Simulation summary

compound & space group & case & method & remark & result \\
\hline
Ba2Mg2P3 & C2/m & - & r2SCAN+rVV10 & - & upper limit of the phonon spectrum 397 cm-1; average phonon frequency ⟨ω⟩ 189 cm-1; Debye temp. (from avg. phonon frequency) 363 K; maximum phonon gap 16 cm-1; zero-point energy (ZPE) 35.1 meV per atom; specific isochoric heat capacity cv at T = 298 K 0.386 J/(g K) \\
(001) MnNaF4 surface & P2_1/c & top layer F, then F and NaMn, from the bulk band edges & r2SCAN+U & - & surface EA 5.04 eV \\
ordered Sn0.25Ge0.75 & P-4m2 & - & GFN1-xTB (tight binding) & - & mean atomic volume 26.1 Å3/atom \\
amorphous aluminum sodium phosphorus silicon oxide (Al0.54Na0.25P0.11Si0.1O1.41) & - & - & r2SCAN+rVV10 & a learned potential made the glass & average BEC of Al 2.61 e; average BEC of Na 1.10 e; average BEC of O -1.67 e; average BEC of P 3.36 e; average BEC of Si 3.07 e \\